Simulation summary

r2SCAN+rVV10 predicts that Al2Te2IBr (space group Cm) has a number of 3p electrons per aluminum atom in filled states of 1.7, a number of 5s electrons per tellurium atom in filled states of 1.7, a Te 5s-band center vs. VBM (occupied states) of -10.37 eV, a number of 5p electrons per tellurium atom in filled states of 4.3, a Te 5p-band center vs. VBM (occupied states) of -2.03 eV and a number of 5p electrons per iodine atom in filled states of 5.3.
r2SCAN+rVV10 gives monoclinic Ba3Cd2Sb4 (space group C2/m) a number of 5p electrons per barium atom in filled states of 6.0, a Ba 5p-band center vs. E_F (occupied states) of -13.74 eV, a number of 4d electrons per cadmium atom in filled states of 10, a Cd 4d-band center vs. E_F (occupied states) of -8.99 eV, a number of 5s electrons per antimony atom in filled states of 1.8 and a Sb 5s-band center vs. E_F (occupied states) of -8.87 eV.
r2SCAN gives monoclinic IrPdSb4 (space group P21/c) a number of 5p electrons per antimony atom in filled states of 3.2 and a Sb 5p-band center vs. E_F (occupied states) of -3.03 eV.
r2SCAN predicts that orthorhombic Sr3Al2Ge3 (space group Cmcm) has a number of 3p electrons per aluminum atom in filled states of 2.1, an Al 3p-band center vs. E_F (occupied states) of -3.88 eV, a number of 4s electrons per germanium atom in filled states of 1.5, a Ge 4s-band center vs. E_F (occupied states) of -8.26 eV, a number of 4p electrons per germanium atom in filled states of 3.6 and a Ge 4p-band center vs. E_F (occupied states) of -2.25 eV.
r2SCAN gives HfCrSi2 (space group Pbam) a number of 5d electrons per hafnium atom in filled states of 3.2, a Hf 5d-band center vs. E_F (occupied states) of -3.01 eV, a number of 3d electrons per chromium atom in filled states of 5.4, a Cr 3d-band center vs. E_F (occupied states) of -2.12 eV, a number of 3p electrons per silicon atom in filled states of 2.8 and a Si 3p-band center vs. E_F (occupied states) of -3.91 eV.
r2SCAN gives Sc2(SeO4)3 (space group P21/c) a number of 3d electrons per scandium atom in filled states of 1.1, a Sc 3d-band center vs. VBM (occupied states) of -3.02 eV, a number of 4p electrons per selenium atom in filled states of 1.3, a Se 4p-band center vs. VBM (occupied states) of -5.33 eV, a number of 2p electrons per oxygen atom in filled states of 4.9 and an O 2p-band center vs. VBM (occupied states) of -2.06 eV.
r2SCAN predicts that orthorhombic Cu2ZnSnSe2S2 (space group Fmm2) has a number of 3d electrons per copper atom in filled states of 9.8, a Cu 3d-band center vs. VBM (occupied states) of -1.96 eV, a number of 3d electrons per zinc atom in filled states of 10, a Zn 3d-band center vs. VBM (occupied states) of -7.47 eV, a number of 5s electrons per tin atom in filled states of 1.3 and a Sn 5s-band center vs. VBM (occupied states) of -8.93 eV.
r2SCAN+U+rVV10 predicts that SrCa2MnCl8 (space group P2/m) has a number of 3d electrons per manganese atom in filled states of 5.2, a Mn 3d-band center vs. VBM (occupied states) of -2.51 eV, a number of 3p electrons per chlorine atom in filled states of 5.8 and a Cl 3p-band center vs. VBM (occupied states) of -1.84 eV.
r2SCAN+rVV10 predicts that tetragonal Cs5AsP4S12 (space group P42/m) has a number of 3p electrons per sulfur atom in filled states of 4.7 and a S 3p-band center vs. VBM (occupied states) of -2.17 eV.
r2SCAN predicts that cubic TaRuIrZn (space group F-43m) has a number of 5d electrons per tantalum atom in filled states of 3.9, a Ta 5d-band center vs. E_F (occupied states) of -4.07 eV, a number of 4d electrons per ruthenium atom in filled states of 7.5, a Ru 4d-band center vs. E_F (occupied states) of -3.13 eV, a number of 5d electrons per iridium atom in filled states of 8.1 and an Ir 5d-band center vs. E_F (occupied states) of -4.04 eV.
r2SCAN+rVV10 gives monoclinic Rb2Hg2CdSe4 (space group C2/m) a number of 4p electrons per rubidium atom in filled states of 6.0, a Rb 4p-band center vs. VBM (occupied states) of -10.90 eV, a number of 5d electrons per mercury atom in filled states of 10, a Hg 5d-band center vs. VBM (occupied states) of -6.56 eV, a number of 4d electrons per cadmium atom in filled states of 10 and a Cd 4d-band center vs. VBM (occupied states) of -8.28 eV.
r2SCAN gives monoclinic Cr2TiS4 (space group Cm) a number of 3d electrons per chromium atom in filled states of 4.8, a Cr 3d-band center vs. VBM (occupied states) of -2.98 eV, a number of 3d electrons per titanium atom in filled states of 2.7, a Ti 3d-band center vs. VBM (occupied states) of -3.17 eV, a number of 3p electrons per sulfur atom in filled states of 4.7 and a S 3p-band center vs. VBM (occupied states) of -4.44 eV.
r2SCAN gives La4FeIn (space group Immm) a number of 5d electrons per lanthanum atom in filled states of 2.3, a La 5d-band center vs. E_F (occupied states) of -1.36 eV, a number of 4f electrons per lanthanum atom in filled states of 0.1, a La 4f-band center vs. E_F (occupied states) of -1.02 eV, a number of 3d electrons per iron atom in filled states of 6.7 and a Fe 3d-band center vs. E_F (occupied states) of -2.32 eV.
r2SCAN+rVV10 gives orthorhombic Cs2CdGeS4 (space group Fddd) a number of 4p electrons per germanium atom in filled states of 2.2, a number of 3p electrons per sulfur atom in filled states of 4.9 and a S 3p-band center vs. VBM (occupied states) of -1.61 eV.
r2SCAN+rVV10 gives rhombohedral NpBr2F (space group R3m) a number of 6d electrons per neptunium atom in filled states of 1.2, a Np 6d-band center vs. VBM (occupied states) of -4.48 eV, a number of 5f electrons per neptunium atom in filled states of 4.2, a Np 5f-band center vs. VBM (occupied states) of -0.17 eV, a number of 4p electrons per bromine atom in filled states of 5.3 and a Br 4p-band center vs. VBM (occupied states) of -3.09 eV.
r2SCAN+rVV10 gives orthorhombic Ag2HgGeTe2S2 (space group Fmm2) a number of 4d electrons per silver atom in filled states of 9.8, an Ag 4d-band center vs. E_F (occupied states) of -4.02 eV, a number of 5d electrons per mercury atom in filled states of 10, a Hg 5d-band center vs. E_F (occupied states) of -7.31 eV, a number of 4s electrons per germanium atom in filled states of 1.3 and a Ge 4s-band center vs. E_F (occupied states) of -10.44 eV.
r2SCAN gives cubic LaYPdAg (space group F-43m) a number of 4d electrons per palladium atom in filled states of 9.3, a Pd 4d-band center vs. E_F (occupied states) of -3.16 eV, a number of 4d electrons per silver atom in filled states of 9.7 and an Ag 4d-band center vs. E_F (occupied states) of -5.36 eV.
r2SCAN+rVV10 predicts that C4H4Li2O6 (space group C2) has a number of 1s electrons per hydrogen atom in filled states of 0.5, a H 1s-band center vs. VBM (occupied states) of -5.83 eV, a number of 2p electrons per carbon atom in filled states of 2.2, a C 2p-band center vs. VBM (occupied states) of -5.72 eV, a number of 2p electrons per oxygen atom in filled states of 4.8 and an O 2p-band center vs. VBM (occupied states) of -3.34 eV.
r2SCAN predicts that tetragonal Sr2Pd4Ge3P (space group P-4m2) has a number of 3p electrons per phosphorus atom in filled states of 3.9 and a P 3p-band center vs. E_F (occupied states) of -3.53 eV.
r2SCAN gives monoclinic SrBi2IrO6 (space group P21/c) a number of 2p electrons per oxygen atom in filled states of 5.0 and an O 2p-band center vs. VBM (occupied states) of -4.04 eV.
r2SCAN gives tetragonal La2PdGa4Al3 (space group P-4m2) a number of 5d electrons per lanthanum atom in filled states of 2.2, a La 5d-band center vs. E_F (occupied states) of -2.40 eV, a number of 4f electrons per lanthanum atom in filled states of 0.2, a La 4f-band center vs. E_F (occupied states) of -1.66 eV, a number of 4d electrons per palladium atom in filled states of 9.3 and a Pd 4d-band center vs. E_F (occupied states) of -3.14 eV.
r2SCAN+rVV10 gives monoclinic Pt2SnBi2 (space group P21/m) a number of 5d electrons per platinum atom in filled states of 9.0, a Pt 5d-band center vs. E_F (occupied states) of -3.60 eV, a number of 5s electrons per tin atom in filled states of 1.6, a Sn 5s-band center vs. E_F (occupied states) of -7.44 eV, a number of 5p electrons per tin atom in filled states of 2.4 and a Sn 5p-band center vs. E_F (occupied states) of -3.68 eV.
r2SCAN gives monoclinic Sc4AuAsTe2 (space group P2/m) a number of 3d electrons per scandium atom in filled states of 1.9, a Sc 3d-band center vs. E_F (occupied states) of -2.46 eV, a number of 5d electrons per gold atom in filled states of 9.5, an Au 5d-band center vs. E_F (occupied states) of -5.30 eV, a number of 4s electrons per arsenic atom in filled states of 1.6 and an As 4s-band center vs. E_F (occupied states) of -11.35 eV.
r2SCAN predicts that orthorhombic ordered Ba0.5Ca0.5Zn5 (space group Pmmm) has a number of 5p electrons per barium atom in filled states of 6.0, a Ba 5p-band center vs. E_F (occupied states) of -13.42 eV, a number of 3d electrons per zinc atom in filled states of 10 and a Zn 3d-band center vs. E_F (occupied states) of -7.57 eV.